DFT results

With r2SCAN+rVV10, we obtain for SnCl4 (P21/c) a unit cell volume of 596.2 Å³, a number of atoms in the cell of 20 and a volume per atom of 29.81 Å³.
Calculations on K2NaPO4 (I-42m) with r2SCAN+rVV10 yield a cell volume (Z = 2) of 253.1 Å³.
With r2SCAN, we obtain for CsSc(SeO3)2 (Pnma) a volume of the unit cell of 696.4 Å³ and a number of formula units Z of 4.
Calculations on NH4CuF3 (Pna21) with r2SCAN yield a cell volume V of 280.1 Å³ and a number of atoms in the cell of 36.
Calculations on Mg2STe (I-42d) with PET-MAD-S 1.6 (machine-learned potential) yield a conventional cell volume of 442.2 Å³ and a number of formula units Z of 4.
Calculations on chalcopyrite CuBSe2 (I-42d) with r2SCAN+D3(BJ)-ATM yield a cell volume V of 267.4 Å³ and a number of formula units Z of 4.
With PET-OMat-S (machine-learned potential), we obtain for Cd3SeTe2 (P-6m2) a unit cell volume of 164.7 Å³, a number of formula units Z of 1 and a volume per atom of 27.45 Å³.
Calculations on Ir2GaGe3 (Cm) with r2SCAN yield a conventional cell volume (Z = 2) of 199.3 Å³.
Calculations on GaAlP2 (P-4m2) with rVV10 yield a unit-cell volume of 84.17 Å³ and a number of atoms in the cell of 4.
Calculations on Co3CuInSn (P3m1) with AM05 yield a volume of the unit cell (6 atoms) of 79.14 Å³.
With r2SCAN, we obtain for NiCuGaAl (F-43m) a cell volume (16 atoms) of 197.1 Å³.
Calculations on BaMgB2O5 (C2) with r2SCAN yield a unit cell volume of 236.2 Å³ and a number of atoms in the cell of 18.